Computed values

tetragonal Cu<sub>2</sub>CdGeSe<sub>4</sub>, (101) face, top layer half a plane of Cd, then Se | DFT-r2SCAN | direction-averaged surface stress (tensile positive): -0.3 N/m
ordered Hf<sub>0.5</sub>Ti<sub>0.5</sub>O<sub>2</sub> [P2/c], (010) face, top layer 2 O, then Hf | DFT-r2SCAN | direction-averaged surface stress (tensile positive): 2.3 N/m